With r2SCANh, we obtain for Cu16In8Al7AsSe16S16 (space group P1) a theoretical band gap of 1.5 eV.

With HISS, we obtain for a sheet of NpTeO5 an ionization potential of 8.7 eV.

Calculations on InSe2 (space group C2/m) with HSE06 with spin–orbit coupling yield a undoped conductivity over relaxation time (600 K) of 0.0012 ×10¹⁸ per Ω m s and a undoped conductivity over relaxation time (900 K) of 0.035 ×10¹⁸ per Ω m s.

With r2SCAN with HSE06 band edges, we obtain for In vacancy in delafossite CuInO2 (space group R-3m) (remark: further charges may be stable) a transition level above valence band (-2/-3) of 1.30 eV and a transition level below conduction band (-2/-3) of 0.39 eV.